DFT results

crystal; space group; method; result
TiTa2NbC4; C2/m, no. 12; PBEsol; "cell volume V 171.8 Å³; number of formula units Z 2"
Cs3YF6; I4/mmm; HSE06; cell volume V (Z = 2) 530.6 Å³
CaS3; Aea2, no. 41; HSE06; "cell volume V 361.6 Å³; number of atoms in the cell 16; volume per atom 22.60 Å³"
ScRbO2; R-3m; PET-OMAD-S (machine-learned potential); cell volume V (hexagonal axes, 12 atoms) 195.1 Å³
RuAs; P63/mmc, no. 194; r2SCAN; "cell volume V 63.49 Å³; number of atoms in the cell 4"
Pt3Te4Se2; R3; SCAN+rVV10; cell volume V (hexagonal axes, Z = 3) 620.3 Å³
HfPtSi; F-43m, no. 216; vdW-DF-cx; "cell volume V (Z = 4) 223.1 Å³; volume per atom 18.59 Å³"
Li8ReO6; R-3, no. 148; r2SCAN; "cell volume V (hexagonal axes) 379.8 Å³; number of formula units Z 3"